r²SCAN+DMFT at 600 K with a fixed double counting gives FeGaAl intermetallic (I4mm) (double counting: fixed, bands: r2scan, kelvin: 600, wavelength: 5000) a paramagnet's gap in DMFT's optics of 0.0 eV, a reflectance at 5000 nm by DMFT of 51 % and a solar absorptance of a flat surface by DMFT of 47.1 %.